Computed values

Formula, Space group, Method, Remark, Result
tetragonal Nb8Rh23Bi intermetallic, P4/mmm, r2SCAN meta-GGA, -, total spin moment 0.00 μB/formula unit
CsSc3O5, Amm2, r2SCAN meta-GGA, -, net moment per formula unit 0.00 μB
cubic Fe3PdP (iron palladium phosphide), Pm-3m, rVV10, another spin order may be lower, net moment 7.37 μB/formula unit
Na4Cd3In, P-4m2, r2SCAN meta-GGA, -, M_tot per f.u. 0.00 Bohr magnetons
tetragonal Y8GeSb5, I-4, r²SCAN+rVV10, -, total magnetic moment 4.66 μB per formula unit
hexagonal WV3S4Se4, P-6m2, DFT-LDA, another spin order may be lower, total spin moment 1.72 μB/formula unit
SrCaLaFe3O9, P3m1, vdW-DF-C09, another spin order may be lower, total spin moment 9.77 μB per formula unit
rhombohedral PbI2 (lead iodide), R-3m, GGA-PBE, -, total magnetic moment 0.00 μB per formula unit
olivine Co2SiO4, -, vdW-DF3-opt2, in its own antiferromagnetic order, total spin moment 0.00 μB/formula unit
Ag2CrSi, F-43m, r2SCAN meta-GGA, the magnetic order is undecided, M_tot per f.u. 3.73 Bohr magnetons
tetragonal Ti4WOsPd2 intermetallic, P4/mmm, GGA-PBE, -, magnetic moment 0.00 μB per formula unit
triclinic Ca16YZr15O48 (calcium yttrium zirconium oxide), P-1, r²SCAN0, -, magnetic moment 1.00 μB/formula unit
tetragonal Co4Al3Ge (cobalt aluminum germanide), P4/mmm, HSE06 hybrid DFT, another spin order may be lower, magnetic moment per formula unit 2.55 μB
KLi2WO3F3, R3, r²SCAN+rVV10, -, total magnetic moment 0.00 μB per formula unit
tetragonal PdCs2I2Br4, I4/mmm, HSEsol, -, total magnetic moment 0.00 μB per formula unit
orthorhombic CoZnAl2 intermetallic, Cmcm, HSE03, another spin order may be lower, total spin moment 0.85 μB/formula unit
orthorhombic Lu2MnCrO7 (lutetium manganese chromium oxide), Imma, r²SCAN+U, -, total magnetic moment 5.00 μB/formula unit
rhombohedral AlSbO3, R-3, r²SCAN+rVV10, -, total spin moment 0.00 μB/formula unit
cubic Ni4CrSe8 (nickel chromium selenide), F-43m, HLE17, not the ground state, total magnetic moment 5.66 μB per formula unit
Cr2GaN, P63/mmc, GGA-PBEsol, other calculations of this phase find no net moment, M_tot per f.u. 0.65 Bohr magnetons
orthorhombic BaPdF4 (barium palladium fluoride), Cmc2_1, r²SCAN+rVV10, -, net magnetic moment 0.00 μB/formula unit
monoclinic Sn2Nb2O7 (tin niobium oxide), C2/c, HSE06 hybrid DFT, -, total spin moment per formula unit 0.00 μB
rhombohedral LaAlH6 (lanthanum aluminum hydride), R-3m, r²SCAN+rVV10, -, net magnetic moment 0.00 μB per formula unit
tetragonal Fe6GaAl intermetallic, P4/mmm, HSE06 hybrid DFT, doubtful: it relaxed to a cell whose proportions differ from the given one's by over 8%, M_tot per f.u. 16.96 Bohr magnetons
triclinic Sr5Cr3F19 (strontium chromium fluoride), P1, r²SCAN+U, -, magnetic moment per formula unit 0.00 μB
trigonal MnAgSbO6, P312, GGA-PBE, -, magnetic moment 1.28 μB per formula unit
tetragonal CaLaFe4Ge4 (calcium lanthanum iron germanide), P4/mmm, r2SCAN meta-GGA, another spin order may be lower, magnetic moment 9.35 μB per formula unit
C15 Laves phase Rh2Ba, -, LDA (VWN), doubtful, magnetic moment 0.00 μB per formula unit
tetragonal Ba3ReO6 (barium rhenium oxide), I4/m, GGA-PBEsol, -, net magnetic moment 0.49 μB/formula unit
WCl4, C2/m, MS2, -, total spin moment 0.00 μB per formula unit
orthorhombic Ge2MoO7, I2_12_12_1, r²SCAN+rVV10, -, magnetic moment 0.00 μB/formula unit
tetragonal MoFr2OBr5, I4mm, TPSS, another spin order may be lower, total magnetic moment 1.00 μB/formula unit